[r2SCAN+rVV10] C11H24N2O4 (space group P1, No. 1): electron occupation of the 2p subshell per nitrogen atom = 3.9, mean energy of the filled nitrogen 2p states measured from the valence band edge = -6.67 eV
[r²SCAN] WTiP2 (space group Imm2, No. 44): electron occupation of the 3d subshell per titanium atom = 3.0, occupied Ti 3d band center relative to the Fermi level = -2.40 eV, electron occupation of the 5d subshell per tungsten atom = 5.2, occupied W 5d band center relative to the Fermi level = -3.26 eV, electron occupation of the 3p subshell per phosphorus atom = 3.6, occupied P 3p band center relative to the Fermi level = -4.28 eV
[r2SCAN+U] V4O7F5 (space group P1, No. 1): electron occupation of the 3d subshell per vanadium atom = 2.8, mean energy of the filled vanadium 3d states measured from the valence band edge = -4.60 eV, electron occupation of the 2p subshell per oxygen atom = 4.6, mean energy of the filled oxygen 2p states measured from the valence band edge = -3.67 eV, electron occupation of the 2p subshell per fluorine atom = 5.6, mean energy of the filled fluorine 2p states measured from the valence band edge = -4.67 eV
[r²SCAN] Sn2CuPtLa (space group I-4m2, No. 119): electron occupation of the 3d subshell per copper atom = 9.7, occupied Cu 3d band center relative to the Fermi level = -3.09 eV, electron occupation of the 5s subshell per tin atom = 1.4, occupied Sn 5s band center relative to the Fermi level = -7.93 eV, electron occupation of the 5p subshell per tin atom = 2.9, occupied Sn 5p band center relative to the Fermi level = -3.11 eV